DFT results

1. orthorhombic Si3GeO8 (Pmmm): rigid-ion Morse (force field) cell volume 103.4 Å³, number of formula units Z 1
2. rock-salt RbBr (Fm-3m): r²SCAN+rVV10 cell volume 321.0 Å³, number of atoms in the cell 8, volume per atom 40.12 Å³
3. trigonal ZrSn2S2Se4 (P-3m1): rVV10 cell volume 229.7 Å³, number of atoms in the cell 9, volume per atom 25.52 Å³
4. orthorhombic Sr2ZrTiO6 (Pmm2): MACE-MPA-0 (machine-learned potential) cell volume 138.0 Å³, number of formula units Z 1, volume per atom 13.80 Å³
5. WCrN2 (P3m1): PET-OMat-S (machine-learned potential) (remark: doubtful: it relaxed to a cell whose proportions differ from the given one's by over 8%) cell volume (4 atoms) 44.52 Å³
6. trigonal Al2BN3 (P3m1): PET-OMAD-S (machine-learned potential) cell volume (Z = 2) 107.9 Å³, volume per atom 8.995 Å³
7. AgCd2TaF6 (P-31m): r²SCAN+rVV10 cell volume (10 atoms) 154.1 Å³
8. orthorhombic Sr3PtAlIn2Sn2 (Amm2): r2SCAN meta-GGA cell volume 484.6 Å³, number of atoms in the cell 18, volume per atom 26.92 Å³
9. defect chalcopyrite ZnIn2Te4: optB88-vdW cell volume (Z = 2) 481.9 Å³
10. hexagonal Y2InN (P6_3/mmc): r2SCAN meta-GGA cell volume (8 atoms) 169.8 Å³
11. monoclinic Na2LiAgBe4Sb4 (C2/m): PET-OMat-S (machine-learned potential) cell volume 495.6 Å³, number of formula units Z 2, volume per atom 20.65 Å³
12. monoclinic Ta2NiAs (P2_1/m): r2SCAN meta-GGA cell volume (Z = 2) 121.3 Å³
13. orthorhombic Sc3B (Pmmm): r2SCAN meta-GGA cell volume 310.2 Å³, number of formula units Z 4
14. orthorhombic Ta5Bi (Cmmm): r²SCAN+D3(BJ)-ATM cell volume (Z = 2) 225.1 Å³
15. clausthalite (PbSe): DFT (PBE) cell volume (Z = 4) 240.3 Å³
16. rhombohedral KSbO3 (R-3): DFT (PBEsol) cell volume (hexagonal axes) 464.1 Å³, number of formula units Z 6, volume per atom 15.47 Å³
17. rhombohedral TlAu2BiCl6 (R-3): DFT (PBEsol) (remark: doubtful: it relaxed to a cell whose proportions differ from the given one's by over 8%) cell volume (hexagonal axes, 30 atoms) 910.3 Å³, volume per atom 30.34 Å³
18. tetragonal Sr2Cu2CoO2S2 (I4/mmm): r2SCAN meta-GGA cell volume (18 atoms) 282.4 Å³
19. trigonal CsLiHgF6 (P3m1): PET-MAD-S 1.6 (machine-learned potential) cell volume 174.1 Å³, number of atoms in the cell 9
20. hexagonal Ru7Ir (P-6m2): GFN1-xTB (tight binding) cell volume 113.6 Å³, number of atoms in the cell 8, volume per atom 14.21 Å³
21. tetragonal Pd3Si (I4/mcm): DFT (PBEsol) cell volume 223.7 Å³, number of atoms in the cell 16
22. tetragonal Sr2AlBiO6 (P4/mmm): DFT (PBEsol) cell volume 129.2 Å³, number of formula units Z 1, volume per atom 12.92 Å³
23. monoclinic IrRhPt4Al4 (C2/m): MACE-MPA-0 (machine-learned potential) cell volume 309.7 Å³, number of atoms in the cell 20, volume per atom 15.49 Å³
24. monoclinic HgCPN (P2_1/m): rVV10 cell volume 167.1 Å³, number of formula units Z 2
25. rhombohedral PbSnTe2 (R-3m): DFT (PBE) cell volume (hexagonal axes) 407.2 Å³, number of formula units Z 3
26. B2 CoGa: DFT (PBEsol) cell volume 22.90 Å³, number of formula units Z 1
27. orthorhombic Ag2GeSSe2 (Cmc2_1): HSE06 hybrid DFT cell volume (Z = 4) 594.4 Å³
28. cubic TaMnCo4 (F-43m): r2SCAN meta-GGA cell volume (Z = 4) 295.0 Å³
29. orthorhombic Pb4Se3Te (Cmmm): HSE06 hybrid DFT cell volume 490.8 Å³, number of formula units Z 2
30. triclinic C20H20F6O4PS8 (P-1): r²SCAN+rVV10 cell volume 638.4 Å³, number of formula units Z 1
31. (C4H8O2)(C2Cl2) (C2/m): r²SCAN+D4 cell volume 409.3 Å³, number of formula units Z 2, volume per atom 11.37 Å³
32. TaNi3 (P21/m): MS2 cell volume (Z = 4) 189.6 Å³